First-principles data

| formula | space group | theory | result |
|---|---|---|---|
| Cd4SeTe3 | R3m | optB88-vdW | conventional cell volume (hexagonal axes) 841.4 Å³; number of formula units Z 3 |
| hexagonal intermetallic SrAlSn | P63/mmc | MACE-MPA-0 (machine-learned potential) | conventional cell volume 344.5 Å³; number of atoms in the cell 12 |
| tetragonal intermetallic TiRh2Al | P4/mmm | r2SCAN+rVV10 | conventional cell volume 56.22 Å³; number of formula units Z 1 |
| hexagonal intermetallic WMoCo6 | P-6m2 | PBE | conventional cell volume 92.16 Å³; number of atoms in the cell 8 |
| tetragonal barium titanium hafnium oxide (BaTi2HfO6) | P4/mmm | PBEsol | conventional cell volume 116.2 Å³; number of formula units Z 1 |
| orthorhombic zirconium nickel boride (ZrNi5B2) | Immm | r2SCAN | conventional cell volume (16 atoms) 166.9 Å³ |
| monoclinic barium strontium oxide (BaSr4O5) | C2/m | vdW-DF-cx | conventional cell volume 357.1 Å³; number of formula units Z 2 |
| tetragonal tin silicide (SnSi5) | I-4m2 | PBE | conventional cell volume 272.7 Å³; number of atoms in the cell 12; volume per atom 22.73 Å³ |
| orthorhombic NbTa2PO10 | Pmm2 | PET-OMat-S+D3(BJ) (machine-learned potential) | conventional cell volume 163.3 Å³; number of atoms in the cell 14 |
| monoclinic intermetallic Cu4HgSn | C2/m | PBEsol | conventional cell volume (12 atoms) 176.5 Å³ |
| tetragonal intermetallic Mg2Ni2RhZn5 | P4/mbm | r2SCAN | conventional cell volume (20 atoms) 281.8 Å³ |
| orthorhombic Bi2S2ICl | Pmn21 | MACE-MPA-0+D3(BJ) (machine-learned potential) | conventional cell volume 342.1 Å³; number of formula units Z 2; volume per atom 28.51 Å³ |